First-principles data

- intermetallic Y4PdAl3 (#123): r2SCAN 4d orbital population per Y atom (occupied states) 2.1, E_F-referenced center of mass of the occupied Y 4d partial DOS -2.21 eV, 4d orbital population per Pd atom (occupied states) 9.3, E_F-referenced center of mass of the occupied Pd 4d partial DOS -3.41 eV, 3p orbital population per Al atom (occupied states) 2.2, E_F-referenced center of mass of the occupied Al 3p partial DOS -2.25 eV
- Sc10Ge4N3 (#139): r2SCAN real part of the dielectric constant at a wavelength of 633 nm 6.9, absorptive part ε_2 of the complex permittivity for 633 nm light 9.8
- intermetallic Lu2Co7 (#166): r2SCAN with spin–orbit coupling magnetocrystalline anisotropy constant 5.76 MJ/m³, magneto-crystalline anisotropy energy E_MCA 0.64 meV per magnetic atom, anisotropy field 15 T, magnetic hardness parameter κ 2.73, upper limit of the energy product 192 kJ/m³, spin-only magnetisation 0.98 T
- BaIr2O6 (barium iridium oxide) (#162), neutral Ir vacancy defect, at the Ir-rich extreme: r2SCAN unrelaxed formation energy E_f 7.56 eV, total magnetic moment change ΔM 3.1 μ_B
- RbKTe5 (rubidium potassium telluride) (#8): r2SCAN transverse acoustic velocity v_T in polycrystalline form 1.290 km s⁻¹, Debye temperature from elastic wave velocities 126.1 K
- Cd2GeSiAs4 (#82): HSE06 with spin–orbit coupling intrinsic S_aa(600 K) -588 μV K⁻¹, intrinsic S_aa(900 K) -391 μV K⁻¹, Seebeck coefficient along c at zero doping and T = 600 K -507 μV K⁻¹, Seebeck coefficient along c at zero doping and T = 900 K -359 μV K⁻¹
- Ca2Te3O8 (#2): r2SCAN electron effective mass m_n* (density of states) 2.8 m_0, effective density of states for electrons at T = 300 K 1.2e+20 per cm³, CB1–CB2 separation 0.21 eV, hole effective mass 2.7 m_0, DOS effective mass m*_DOS (holes) 3.6 m_0, effective valence band density of states (300 K) 1.7e+20 per cm³
- intermetallic Fe4RhPt (#65): r2SCAN elastic constant C11 316 GPa, elastic constant C12 163 GPa, elastic constant C13 136 GPa, elastic constant C22 253 GPa, elastic constant C23 165 GPa, elastic constant C33 314 GPa
- Ag2AuBi (P4/mmm): r2SCAN Ag–Ag nearest-neighbor distance 3.05 Å, first-neighbor distance r(Au–Bi) 3.05 Å
- CdMgSSe (Pmm2): r2SCAN computed band-gap energy 2.2 eV
- BaIrP (P213), C substituting for P, 1 in 16: PET-OMat-S (machine-learned potential) substitutional energy 3.3 eV
- NaCaSb (sodium calcium antimonide) (#216): HSE06+BSE electron–hole binding energy of the lowest direct excitonic state 0.272 eV